| Crystal | Method | Volume change on formation from the elements [%] | Formation enthalpy ΔH$_f$ [eV/atom] | Energy with respect to the most stable combination of other phases [eV/atom] |
|---|---|---|---|---|
| Pd$_5$Bi$_2$ with 2 of 8 Bi atoms replaced by In | DFT (r2SCAN) | -13.62 | -0.3265 | 0.0121 |